Task: estimate the r²SCAN+rVV10 result for C4H9FNO3P in P212121.
Answer: E_above_hull 175 meV per atom, cohesive energy per atom 4.39 eV atom⁻¹ and density 1.79 g/cc

Q: What does HSE06 give for a copper interstitial (Cu(i)) in BiI3 in P-31m, No. 162?
A: The double donor level (2+/+) above Ev is 0.46 eV, the double donor level (2+/+) below Ec is 2.42 eV, the donor level (+/0) above Ev is 2.38 eV, the donor level (+/0) below Ec is 0.50 eV, the acceptor level (0/-) above Ev is 2.54 eV and the acceptor level (0/-) below Ec is 0.34 eV.

Task: estimate the r²SCAN+rVV10 result for C16H26Cl4N2O8Pt in P-1, No. 2.
Answer: calculated min. direct gap 2.58 eV and calculated Eg^SOC 2.38 eV

Task: estimate the r2SCAN result for Co7Zr4Ge6 in Im-3m, No. 229.
Answer: absorption cross section per unit volume of a small sphere in water from 400 to 700 nm 11 μm²/μm³ and absorption cross section per unit volume of a small sphere in water from 700 to 1350 nm 3.1 μm²/μm³